According to r²SCAN+rVV10, rubidium copper plutonium telluride (RbCuPuTe3) (Cmcm) has an energy above hull of 0.0 meV/atom, a cohesive energy of 3.70 eV/atom, a density of 6.54 g/cm³ and a formation energy with spin-orbit coupling of -1.007 eV/atom.
At the r²SCAN+rVV10 level, C17H16ClN2O2P (P-1) shows an energy above hull of 205 meV/atom, a cohesive energy of 5.03 eV/atom and a density of 1.45 g/cm³.
Experiment gives Rb2TiCl6 (Fm-3m) a density of 2.92 g/cm³ (298 K). According to r²SCAN+rVV10, vacancy-ordered double perovskite Rb2TiCl6 (Fm-3m) has an energy above hull of 0.0 meV/atom, a cohesive energy of 3.80 eV/atom and a density of 3.00 g/cm³.
According to r²SCAN, lead yttrium oxide (PbY3O6) (R-3) has an energy above hull of 61 meV/atom, a cohesive energy of 6.35 eV/atom, a density of 6.14 g/cm³ and a formation energy with spin-orbit coupling of -3.097 eV/atom.
According to r²SCAN+U, magnesium scandium vanadium oxide (MgSc2V2O8) (C2) has an energy above hull of 83 meV/atom and a density of 3.48 g/cm³.
At the r²SCAN+rVV10 level, C10H8AuCl2N3O3 (C2/c) shows an energy above hull of 420 meV/atom, a cohesive energy of 4.76 eV/atom, a density of 2.73 g/cm³ and a formation energy with spin-orbit coupling of -0.129 eV/atom.
At the r²SCAN level, N2 O1 Zr2 (P1) shows an energy above hull of 6 meV/atom, a cohesive energy of 7.16 eV/atom and a density of 5.76 g/cm³.
At the r²SCAN level, silver zinc gallium sulfide (AgZn3GaS5) (P1) shows an energy above hull of 13 meV/atom, a cohesive energy of 3.32 eV/atom and a density of 4.36 g/cm³.
According to r²SCAN+rVV10, Pm2GeCl2 (R-3m) (remark: 4f levels left out) has an energy above hull of 5 meV/atom and a density of 5.11 g/cm³.
At the r²SCAN level, thallium lanthanum oxide (Tl3LaO6) (P21/m) shows an energy above hull of 41 meV/atom, a cohesive energy of 4.21 eV/atom, a density of 9.80 g/cm³ and a formation energy with spin-orbit coupling of -1.456 eV/atom.
At the r²SCAN level, CsV3O6(SeO3)2 (P63) shows an energy above hull of 0.0 meV/atom, a cohesive energy of 4.95 eV/atom and a density of 4.09 g/cm³.
At the r²SCAN+rVV10 level, rubidium scandium gallium bromide (Rb2ScGaBr6) (R-3) shows an energy above hull of 60 meV/atom, a cohesive energy of 3.48 eV/atom and a density of 3.79 g/cm³.
According to r²SCAN+U, Li6CrCl8 (I4/mmm) has an energy above hull of 8 meV/atom and a density of 2.30 g/cm³.
At the r²SCAN level, cesium bismuth aluminum oxide (Cs2Bi2Al2O7) (P-3m1) shows an energy above hull of 0.0 meV/atom, a cohesive energy of 4.75 eV/atom, a density of 5.41 g/cm³ and a formation energy with spin-orbit coupling of -2.155 eV/atom.
According to r²SCAN+rVV10, cesium lithium neptunium selenide (Cs2Li2NpSe4) (C2/m) has an energy above hull of 0.0 meV/atom, a cohesive energy of 3.88 eV/atom, a density of 5.31 g/cm³ and a formation energy with spin-orbit coupling of -1.591 eV/atom.
According to r²SCAN, potassium zirconium tin fluoride (KZrSnF7) (Pmna) has an energy above hull of 0.0 meV/atom, a cohesive energy of 5.01 eV/atom, a density of 4.11 g/cm³ and a formation energy with spin-orbit coupling of -3.414 eV/atom.